Calculated properties

[a photodiode's simulation (drift-diffusion from r2SCAN and HSE06, with an input set by hand)] CeHf7O16 [P1, no. 1], wavelength: 248, thickness: 2000, diameter: 80, bias: 5, gap: HSE06, bands: semilocal, electron mobility: 1 (remark: with an input set by hand): quantum efficiency η at λ = 248 nm = 100 %, saturation photocurrent per unit area = 118.5 A/cm²